## HfSb2Ti3 [I4mm, No. 107]
r2SCAN meta-GGA results
volume: 20 Å³/atom

## BBaFe [P4/nmm, No. 129]
r²SCAN+rVV10 results
magnetic moment: 0.0 μB/atom

## kesterite Cu2GeS4Zn, n-type conduction
r²SCAN with spin–orbit coupling results
remark: The undoped crystal's own electrons and holes change the coefficient by 10 μV/K or more up to 10¹⁸ per cm³ at 900 K, and the second set's often at heavier doping and lower temperature too. Those values hang on the gap, and on giving electrons and holes the same relaxation time. r2SCAN usually makes a gap too narrow. HSE06 gives these bands a gap of 1.91 eV
Seebeck coefficient at 600 K (doping 1e+18 per cm³): -468 μV/K
Seebeck coefficient at 600 K (doping 1e+19 per cm³): -286 μV/K
Seebeck coefficient at 600 K (doping 1e+20 per cm³): -156 μV/K
Seebeck coefficient at 600 K (doping 1e+21 per cm³): -63 μV/K

## o-HfO2 [Pca21, No. 29], nearest-neighbor Si(Hf)–Ta(Hf) pair
r2SCAN meta-GGA results
remark: some electrons of Si_Hf–Ta_Hf(-6) may be the host's own; Si_Hf–Ta_Hf(-6) may not be converged; the host may rearrange around Si_Hf–Ta_Hf(-6); some electrons of Ta_Hf(-4) may be the host's own
binding energy (positive if they attract) (Si_Hf(-2) + Ta_Hf(-4) → Si_Hf–Ta_Hf(-6)): -0.69 eV

## O9Sc2V4 [P2/c, No. 13]
r²SCAN+U results
formation energy: -3.0 eV/atom

## La7O30Ta3W4 [P-1, No. 2]
r2SCAN meta-GGA results
elastic constant (C45): -3.1 GPa
elastic constant (C46): 7.4 GPa
elastic constant (C56): -0.7 GPa

## F6FeSn2 [P-1, No. 2]
r²SCAN+U+rVV10 and HSE06 results
electronic permittivity: 3.08
ionic permittivity: 24.2
refractive index: 1.76
birefringence: 0.113
reflectance below the gap: 0.075
electronic polarisability: 12.8 Å³ per formula unit

## Sc2TiZn6 [P6/mmm, No. 191]
r2SCAN meta-GGA results
reflectance (450 nm): 44 %
reflectance (550 nm): 50 %
reflectance (633 nm): 56 %
reflectance (650 nm): 56 %

## Ag2RuY5 [Pbam, No. 55]
r2SCAN meta-GGA results
interband ε2 (3 eV): 12
interband ε2 (5 eV): 5.3

## LiAg4F5 [I4]
r2SCAN meta-GGA results
field gradient Vzz (Li): 0.102 ×10²¹ V/m²
field gradient's asymmetry (Li): 0.00
quadrupole coupling size (Li): 0.098 MHz
highest NQR line (Li): 0.049 MHz
field gradient Vzz (Ag): -3.71 ×10²¹ V/m²
field gradient's asymmetry (Ag): 0.24

## HfSrTe3 [C2/m, No. 12]
r²SCAN+rVV10 results
rms displacement at 298 K (Sr, a): 0.130 Å
rms displacement at 298 K (Sr, b): 0.120 Å
rms displacement at 298 K (Sr, c): 0.137 Å
rms displacement at 298 K (Hf, a): 0.110 Å
rms displacement at 298 K (Hf, b): 0.102 Å
rms displacement at 298 K (Hf, c): 0.129 Å

## EuCu4Ga [Cmmm]
r2SCAN meta-GGA results
states at the Fermi level per eV per atom of its element (Eu 5d): 0.70
states at the Fermi level per eV per atom of its element (Eu 4f): 1.05
states at the Fermi level per eV per atom of its element (Cu 3d): 0.12
states at the Fermi level per eV per atom of its element (Ga 4s): 0.061
states at the Fermi level per eV per atom of its element (Ga 4p): 0.65

## seligmannite (AsCuPbS3)
r²SCAN0 results
calculated least direct gap: 2.61 eV
expt.: band gap = 1.33 eV (295 K)

## GeO5Sc2 [C2/c, No. 15], single Ge ↔ Sc site swap, charge: 0
r2SCAN meta-GGA results
energy to exchange two nearby atoms: 1.75 eV

## Na3S8TeY3 [R-3m, No. 166]
r2SCAN meta-GGA results
electrons per atom (filled shells, Y 4d): 1.7
electrons per atom (filled shells, Te 5s): 2.0
band centre from the valence band top (filled shells, Te 5s): -10.84 eV
electrons per atom (filled shells, Te 5p): 2.9
electrons per atom (filled shells, S 3p): 4.8
band centre from the valence band top (filled shells, S 3p): -2.01 eV

## C18H10Cl2O2S2 [P-1]
r²SCAN+rVV10 results
mean Bader charge (C): 0.08 e
mean Bader charge (H): 0.07 e
mean Bader charge (O): -1.16 e
mean Bader charge (S): 0.32 e
mean Bader charge (Cl): -0.25 e

## (010)-oriented Ag2F8PdSn surface [P-1, No. 2], top layer Ag, then F
r2SCAN meta-GGA results
outer atoms move out from slab middle (Ag): -1.00 Å

## B4H16NaYb [C2/c, No. 15]
r2SCAN meta-GGA results
field gradient Vzz (Na): -0.83 ×10²¹ V/m²
field gradient's asymmetry (Na): 0.70
quadrupole coupling size (Na): 2.08 MHz
highest NQR line (Na): 1.12 MHz

## LaMoBO6 [P21/c]
r2SCAN meta-GGA results
bulk modulus: 102 GPa

## NbTa6W5 [Immm, No. 71]
r2SCAN meta-GGA results
width of hyperbolic range: 0.00 eV
mean interband ε2 from 800 to 2500 nm: 18

## Nb5Sb2Ta [P-4m2, No. 115]
r2SCAN meta-GGA results
field gradient Vzz (Ta): -2.92 ×10²¹ V/m²
field gradient's asymmetry (Ta): 0.00
quadrupole coupling size (Ta): 224 MHz
highest NQR line (Ta): 48.0 MHz
field gradient Vzz (Sb): -0.91 ×10²¹ V/m²
field gradient's asymmetry (Sb): 0.85

## BaTe4Y2 [Pnma, No. 62], Ba(Y) center, site 4c at 0.06 0.25 0.39, in the growth that favours it most
r²SCAN+rVV10 with HSE06 band edges results
formation energy with Fermi level at valence band top (charge 0): 1.38 eV
formation energy with Fermi level at valence band top (charge -1): 1.41 eV

## 4H-CSi, nearest-neighbor N(C)–P(Si) pair
r2SCAN meta-GGA results
transition level above valence band (+2/0): 1.60 eV

## Ca3GeN3 [R-3, No. 148]
r2SCAN meta-GGA results
vibrational free energy (50 K): 58 meV/atom
vibrational free energy (100 K): 57 meV/atom
vibrational free energy (200 K): 47 meV/atom
vibrational free energy (298 K): 30 meV/atom
vibrational free energy (600 K): -61 meV/atom
vibrational free energy (1000 K): -239 meV/atom

## TaSn3S4Se4 [Pm]
HISS results
density of states within about 0.4 eV of the Fermi level: 0.178 states/eV per atom

## Ba2BiHfO6 [I4/m, No. 87]
r2SCAN meta-GGA results
formation energy: -2.8 eV/atom

## ScNi4B4 [P42/nmc]
r2SCAN meta-GGA results
mean Bader charge (Sc): 1.70 e
mean Bader charge (Ni): -0.07 e
mean Bader charge (B): -0.36 e

## Al2C5Li2N10Zn [C2221, No. 20]
B3LYP results
remark: without LO-TO splitting
highest zone-center phonon: 2306 cm-1

## P4/mmm TiAl(101) on Pbcm CaNb2O4(010)
r²SCAN+rVV10 results
remark: this method failed a lab check: work of separation
work of separation: 0.965 J/m²

## Al2GaPd6 [P42/mnm, No. 136]
r2SCAN meta-GGA results
states at the Fermi level per eV per atom of its element (Pd 4d): 0.23
states at the Fermi level per eV per atom of its element (Ga 4s): 0.061
states at the Fermi level per eV per atom of its element (Ga 4p): 0.32
states at the Fermi level per eV per atom of its element (Al 3p): 0.33

## Ni8Pt2Sn [C2/m]
r2SCAN meta-GGA results
mean Bader charge (Ni): 0.07 e
mean Bader charge (Pt): -0.55 e
mean Bader charge (Sn): 0.55 e

## NiMn31N32 [I4/mmm]
r2SCAN meta-GGA results
magnetic moment: 0.0 μB/atom